Er2CdS4 spinel by r²SCAN → cell volume V (56 atoms) 1388 Å³